Computed values

Compound; Symmetry; Theory; States at the Fermi level [per eV per atom]
Sc2ZnAl; Fm-3m, No. 225; r2SCAN; 0.60
V2CoPd6; Fmmm; r2SCAN; 0.67
YRuRh2B; P4/mmm, No. 123; r2SCAN; 0.53
ScAg4In; F-43m, No. 216; r2SCAN; 0.11